Simulation summary

Within PBEsol, CsLiHgSe2 [I-4m2] (remark: without LO-TO splitting) is found to have a highest phonon wavenumber at q = 0 (without LO–TO splitting) of 280 1/cm.

Within PBEsol, SbGaO2S [P4mm] (remark: without LO-TO splitting) is found to have a highest phonon wavenumber at q = 0 (without LO–TO splitting) of 525 1/cm.

Within PBEsol, VRuO4 [Cmmm] (at the lattice parameters of TaRuO4) (remark: doubtful; without LO-TO splitting) is found to have a highest phonon wavenumber at q = 0 (without LO–TO splitting) of 554 1/cm.

Within r²SCAN, HfW2C2 [Immm] (at the lattice parameters of TiW2C2) (remark: without LO-TO splitting) is found to have a highest phonon wavenumber at q = 0 (without LO–TO splitting) of 755 1/cm.

pyrite-type SiN2 (ε_[110] = +0.5%, uniaxial) was studied in PBEsol (remark: without LO-TO splitting), where its highest phonon wavenumber at q = 0 (without LO–TO splitting) equals 1021 1/cm.

Within MACE-MPA-0 (machine-learned potential), ordered MgSiP0.5Sb1.5 [C2] (remark: without LO-TO splitting) is found to have a highest phonon wavenumber at q = 0 (without LO–TO splitting) of 396 1/cm.

FeCoNi2 [P4/mmm] (+2% biaxial (001) strain at constant perpendicular cell length) was studied in PBEsol (remark: without LO-TO splitting), where its highest phonon wavenumber at q = 0 (without LO–TO splitting) equals 261 1/cm.

Within rVV10, krypton (Kr) [Pm-3n] (at p = 6 GPa) (remark: without LO-TO splitting) is found to have a highest phonon wavenumber at q = 0 (without LO–TO splitting) of 190 1/cm.